DFT results

Crystal; Symmetry; Theory; Result
InAl2P2As; P3m1; PET-OMat-S (machine-learned potential); "conventional cell volume (Z = 1) 141.0 Å³; volume per atom 23.51 Å³"
In₃AlAs₄; P-43m; r²SCAN+rVV10; "cell volume 213.0 Å³; number of formula units Z 1"
ReCoNiAl; P4mm; PBEsol; "cell volume V (Z = 1) 47.51 Å³; volume per atom 11.88 Å³"
LiNiCrF₆; P4₂nm; r²SCAN+U; "conventional cell volume 192.1 Å³; number of formula units Z 2"
HfCuAu₂; Pmmn; r2SCAN; "conventional cell volume 134.0 Å³; number of atoms in the cell 8; volume per atom 16.75 Å³"
Ni₄Al₃Si; P2₁; r2SCAN; cell volume (16 atoms) 188.0 Å³
TaV2Si6; C222; PBEsol; "volume of the conventional unit cell 236.7 Å³; number of atoms in the cell 18; volume per atom 13.15 Å³"
zirconium diselenide; P-3m1; LDA; "unit cell volume (3 atoms) 71.19 Å³; volume per atom 23.73 Å³"
Na₂Mg₂Zr₆In₂N₃; P-3m1; r2SCAN; unit cell volume (Z = 1) 298.1 Å³
Nb₆C₅P; P-31m; r2SCAN; cell volume (12 atoms) 144.3 Å³
Pt2Ga5; R-3m; r²SCAN+rVV10; unit cell volume (hexagonal axes, Z = 3) 367.8 Å³
HfPdGe; P4/nmm; PET-OMAD-S (machine-learned potential); unit cell volume (6 atoms) 105.9 Å³
ZrPd₉Ag₂; P4/mmm; r2SCAN; "unit cell volume 188.0 Å³; number of atoms in the cell 12"
YScAlN₃; P3m1; PBEsol; "conventional cell volume (12 atoms) 134.8 Å³; volume per atom 11.24 Å³"
TaVC₂; Imm2; PET-OMat-S (machine-learned potential); volume of the unit cell (Z = 2) 83.79 Å³
Nb₂RuNi; P4/mmm; HSE06; "unit-cell volume (4 atoms) 58.79 Å³; volume per atom 14.70 Å³"